{"compound": "Pd3Rh3SbAs2", "space_group": "P-62m", "method": "r²SCAN", "conventional cell volume [Å³]": 141.8, "number of atoms in the cell": 9}
{"compound": "ZrZn2S4", "space_group": "Pnnm", "method": "r2SCAN+rVV10", "conventional cell volume (Z = 2) [Å³]": 285.3}
{"compound": "InGa3PSb3", "space_group": "P3m1", "method": "rVV10+SOC", "conventional cell volume [Å³]": 237.0, "number of formula units Z": 1, "volume per atom [Å³]": 29.63}
{"compound": "Ra3Sn2O5S2", "space_group": "I4/mmm", "method": "r2SCAN+rVV10", "conventional cell volume (Z = 2) [Å³]": 450.5}
{"compound": "PtMo3S4Te4", "space_group": "R3m", "method": "GGA-PBEsol", "conventional cell volume (hexagonal axes, 36 atoms) [Å³]": 782.4}
{"compound": "PuAsTe", "space_group": "P4/nmm", "method": "SevenNet-l3i5 (machine-learned potential)", "remark": "doubtful: it relaxed to a cell whose proportions differ from the given one's by over 8%", "conventional cell volume (Z = 2) [Å³]": 159.0, "volume per atom [Å³]": 26.50}
{"compound": "kesterite SnZnCu2S4", "method": "SG4", "conventional cell volume [Å³]": 309.8, "number of formula units Z": 2}
{"compound": "Tb2O2Te", "space_group": "I4/mmm", "method": "r²SCAN", "conventional cell volume (Z = 2) [Å³]": 193.4, "volume per atom [Å³]": 19.34}